{"compound": "tetragonal Ta2Se8I", "space_group": "#97", "method": "r²SCAN+rVV10", "bulk modulus [GPa]": 28}
{"compound": "monoclinic Lu6Ge4O17", "space_group": "#13", "system": "neutral lutetium monovacancy (V_Lu), Lu-rich chemical potentials", "method": "DFT (r2SCAN)", "defect formation energy [eV]": 13.87}
{"compound": "Tl2PuCl6", "space_group": "C2/m", "method": "r²SCAN+rVV10 shifted to the HSE06 gap", "refractive index at long wavelengths": 1.96, "electronic permittivity": 3.82, "refractive index at 589 nm": 2.02, "birefringence at long wavelengths": 0.053, "birefringence at 589 nm": 0.073, "onset of direct absorption at 1 per μm [eV]": 2.55}
{"compound": "GeRuO3", "space_group": "Cmc21", "method": "DFT (r2SCAN)", "net moment [μB per atom]": 0.09}
{"compound": "orthorhombic BaMnAl4", "space_group": "#51", "method": "DFT (r2SCAN)", "volume [Å³ per atom]": 21.7}
{"compound": "Ba2CaIrO6", "space_group": "Fm-3m", "system": "at 600 K", "method": "DFT (r2SCAN)", "frequency below which heat is carried in 100 nm grains (50%) [cm-1]": 74, "frequency below which heat is carried in 100 nm grains (90%) [cm-1]": 280}
{"compound": "C15 yttrium dialuminide", "method": "PBE+D3", "elastic constant C33 [GPa]": 188, "elastic constant C44 [GPa]": 62.4, "elastic constant C66 [GPa]": 62.4}
{"compound": "PtP2 (110) with a Bi2SiO5 (100) overlayer", "method": "r²SCAN+rVV10", "work of separation [J/m²]": 1.91, "shortest distance across [Å]": 1.54}
{"compound": "NaCl (110) with an YSi (010) overlayer, lattice match 3", "method": "r²SCAN+rVV10", "remark": "this method failed a lab check: work of separation", "work of separation [J/m²]": 0.580}
{"compound": "1T-ZrSe2", "space_group": "P-3m1", "method": "r²SCAN+rVV10", "lattice thermal conductivity along a at 300 K by the Boltzmann equation in r2SCAN [W/(m K)]": 11.03, "lattice thermal conductivity along b at 300 K by the Boltzmann equation in r2SCAN [W/(m K)]": 11.03, "lattice thermal conductivity along c at 300 K by the Boltzmann equation in r2SCAN [W/(m K)]": 2.22, "free path beyond which half of the heat is carried at 300 K by the Boltzmann equation in r2SCAN [nm]": 53.0, "mean lattice thermal conductivity with one isotope of each element at 300 K by the Boltzmann equation in r2SCAN [W/(m K)]": 8.23, "share of the heat-carrying phonons' scattering that is by four-phonon collisions at 300 K by the Boltzmann equation in r2SCAN [%]": 6.0}
{"compound": "KAs4O6I", "space_group": "P6/mmm", "method": "DFT-PBEsol", "remark": "without LO-TO splitting", "top optical phonon [cm⁻¹]": 768}
{"compound": "cristobalite-type BPO4", "space_group": "I-4", "method": "r²SCAN0", "net moment [μB per atom]": 0.00}
{"compound": "orthorhombic Zr3AuC", "space_group": "#63", "method": "DFT (r2SCAN)", "elastic constant (C44) [GPa]": 70.2, "elastic constant (C55) [GPa]": 83.4, "elastic constant (C66) [GPa]": 66.0}
{"compound": "orthorhombic Na5WO4N", "space_group": "#36", "method": "DFT (r2SCAN)", "elastic constant (C11) [GPa]": 130, "elastic constant (C12) [GPa]": 47.0, "elastic constant (C13) [GPa]": 23.1, "elastic constant (C22) [GPa]": 104, "elastic constant (C23) [GPa]": 39.9, "elastic constant (C33) [GPa]": 121}
{"compound": "monoclinic SnMnS3", "space_group": "#11", "method": "PBEsol+DMFT", "largest lasting moment of a d shell in the paramagnet [μB]": 2.855, "largest instantaneous moment of a d shell [μB]": 3.148}
{"compound": "Nb8Ni3Pt", "space_group": "C2/m", "method": "DFT (r2SCAN)", "density [g/cm³]": 9.757, "mean distance to the nearest neighbour [Å]": 2.652, "lattice constant a [Å]": 8.402, "lattice constant b [Å]": 7.163, "lattice constant c [Å]": 6.641, "β of the conventional cell [°]": 108.4}
{"compound": "tetragonal NiRh8", "space_group": "#139", "method": "DFT (r2SCAN)", "mean Bader charge (Ni) [e]": 0.23, "mean Bader charge (Rh) [e]": -0.03}
{"compound": "Rb2PtCl4F2", "space_group": "I4/mmm", "method": "r²SCAN+rVV10 shifted to the HSE06 gap", "refractive index at long wavelengths": 1.81, "electronic permittivity": 3.26, "refractive index at 589 nm": 1.85, "birefringence at long wavelengths": 0.187, "birefringence at 589 nm": 0.224, "Abbe number": 22}
{"compound": "CaYPt4Si4", "space_group": "P4mm", "method": "DFT (r2SCAN)", "mean Bader basin volume (Ca) [Å³]": 12.8, "mean Bader basin volume (Y) [Å³]": 14.8, "mean Bader basin volume (Pt) [Å³]": 24.3, "mean Bader basin volume (Si) [Å³]": 12.0}
{"compound": "trigonal Ni2Ir", "space_group": "#164", "method": "DFT (r2SCAN)", "states at the Fermi level [per eV per atom]": 1.07}
{"compound": "norbergite-type Fe3BO6", "method": "r²SCAN+U", "density [g/cm³]": 4.74, "energy above competing phases [meV/atom]": 3}
{"compound": "Bi2MnCrO6", "space_group": "P1", "system": "(110) surface, ending in O over O and O, from the bulk band edges", "method": "hybrid DFT (HSE06)", "surface electron affinity [eV]": 3.07}
{"compound": "orthorhombic Zr3RhS", "space_group": "#63", "method": "DFT (r2SCAN)", "elastic constant (C44) [GPa]": 64.7, "elastic constant (C55) [GPa]": 64.6, "elastic constant (C66) [GPa]": 76.6}
{"compound": "monoclinic Cs2BaUSe4", "space_group": "#10", "method": "r²SCAN+rVV10 shifted to the HSE06 gap", "calculated onset above band gap [eV]": 0.33, "onset of direct absorption at 10 per μm [eV]": 3.29, "direct absorption at 589 nm [per μm]": 0.00, "efficiency of an ideal solar cell 0.5 μm thick by direct absorption [%]": 8.4}